| Compound | Symmetry | Theory | Density [g/cm³] | Energy above competing phases [meV/atom] | Cohesive energy [eV/atom] |
|---|---|---|---|---|---|
| orthorhombic Ca2Pb | Pnma, no. 62 | r2SCAN | 4.88 | -88 | 3.05 |